{"formula": "monoclinic Y4Ga2O", "sg": "P2_1/m", "xc": "Boltzmann equation in the hybrid HSE06", "off-diagonal fraction κ_OD/κ_L at room temperature from phonon Boltzmann transport at the HSE06 level [%]": 5.70, "avg. phonon linewidth/frequency (300 K, BTE, HSE06) [%]": 1.53}
{"formula": "triclinic C15H14N2O2S", "sg": "P-1", "xc": "r2SCAN+rVV10 shifted to the HSE06 gap", "refractive index at 589 nm in a direction 42° from the a axis": 1.64, "refractive index at 36° from [001] at a wavelength of 589 nm": 1.95, "refractive index at 589 nm in a direction 49° from the a axis": 2.14}